Calculated properties

r2SCAN gives GdV (space group P21/c) (remark: the magnetic order is undecided) a total magnetic moment per formula unit of 6.97 μB.

PBEsol predicts that Co₄Pt₃ (space group I4/mmm, no. 139) has a net moment per formula unit of 7.94 μB.

r2SCAN+U gives CoCrO₄ (space group Cmcm, no. 63) a net moment of 0.00 μB/formula unit.

PBE+U predicts that Sr4Mn6SO16 (space group Fmm2) has a magnetic moment per formula unit of 0.00 μB.

r2SCAN gives KLiCoH5 (space group Amm2) a total magnetic moment per formula unit of 0.00 μB.

r2SCAN predicts that Nb₁₃Pd₃ (space group R3̄m, no. 166) has a magnetic moment of 0.00 μB per formula unit.

HSE06 gives MnTcO₃ (space group R32, no. 155) a total magnetic moment of 0.00 μB per formula unit.

HSEsol predicts that AgBiSe₂ (space group P3̄m1, no. 164) has a magnetic moment of 0.00 μB per formula unit.